r2SCAN predicts that MgCdZn2S4 [I-42m] has a longitudinal piezoelectric e constant maximised over direction of 0.27 C/m², a maximum longitudinal piezoelectric strain constant of 3.7 pC/N, a largest shear piezoelectric modulus d of 7.4 pC/N, an absolute hydrostatic piezoelectric constant d_h of 0.0 pC/N, a longitudinal g_max of 51.0 mV m/N and a maximum k_t² of 0.8 %.
r²SCAN+rVV10 and r²SCAN predicts that WTe2 [R3m] has a longitudinal piezoelectric e constant maximised over direction of 0.43 C/m², a maximum longitudinal piezoelectric strain constant of 3.8 pC/N, a largest shear piezoelectric modulus d of 7.7 pC/N, an absolute hydrostatic piezoelectric constant d_h of 2.3 pC/N, a longitudinal g_max of 38.5 mV m/N and a maximum k_t² of 0.8 %.
r²SCAN+U and HSE06 predicts that CoFeAlO₄ [P4₁22, tetragonal] has a longitudinal piezoelectric e constant maximised over direction of 0.00 C/m², a maximum longitudinal piezoelectric strain constant of 0.0 pC/N, a largest shear piezoelectric modulus d of 0.1 pC/N, an absolute hydrostatic piezoelectric constant d_h of 0.0 pC/N, a longitudinal g_max of 0.0 mV m/N and a maximum k_t² of 0.0 %.
r2SCAN gives La₃BeInS₇ [P6₃, hexagonal] a longitudinal piezoelectric e constant maximised over direction of 1.34 C/m², a maximum longitudinal piezoelectric strain constant of 23.5 pC/N, a largest shear piezoelectric modulus d of 24.3 pC/N, an absolute hydrostatic piezoelectric constant d_h of 10.4 pC/N, a longitudinal g_max of 111 mV m/N and a maximum k_t² of 11.3 %.
r2SCAN predicts that SrAl2O4 [C2] has a longitudinal piezoelectric e constant maximised over direction of 0.94 C/m², a maximum longitudinal piezoelectric strain constant of 8.7 pC/N, a largest shear piezoelectric modulus d of 15.3 pC/N, an absolute hydrostatic piezoelectric constant d_h of 4.5 pC/N, a longitudinal g_max of 121 mV m/N and a maximum k_t² of 9.1 %.
r2SCAN gives Cu3VSe2S2 [Cmm2] a longitudinal piezoelectric e constant maximised over direction of 0.15 C/m², a maximum longitudinal piezoelectric strain constant of 3.5 pC/N, a largest shear piezoelectric modulus d of 6.6 pC/N, an absolute hydrostatic piezoelectric constant d_h of 0.4 pC/N, a longitudinal g_max of 51.3 mV m/N and a maximum k_t² of 0.5 %.
r2SCAN predicts that Hf₂Pt₂AlBi [I4̄2d, tetragonal] has a longitudinal piezoelectric e constant maximised over direction of 0.04 C/m², a maximum longitudinal piezoelectric strain constant of 0.3 pC/N, a largest shear piezoelectric modulus d of 1.0 pC/N, an absolute hydrostatic piezoelectric constant d_h of 0.0 pC/N, a longitudinal g_max of 1.6 mV m/N and a maximum k_t² of 0.0 %.
r2SCAN gives half-Heusler HfNiSn [F-43m] a longitudinal piezoelectric e constant maximised over direction of 0.07 C/m², a maximum longitudinal piezoelectric strain constant of 0.4 pC/N, a largest shear piezoelectric modulus d of 0.8 pC/N, an absolute hydrostatic piezoelectric constant d_h of 0.0 pC/N, a longitudinal g_max of 2.2 mV m/N and a maximum k_t² of 0.0 %.
r2SCAN predicts that Ag2ZnGeS4 [Pmn21] has a longitudinal piezoelectric e constant maximised over direction of 0.31 C/m², a maximum longitudinal piezoelectric strain constant of 6.3 pC/N, a largest shear piezoelectric modulus d of 13.8 pC/N, an absolute hydrostatic piezoelectric constant d_h of 0.2 pC/N, a longitudinal g_max of 79.4 mV m/N and a maximum k_t² of 1.0 %.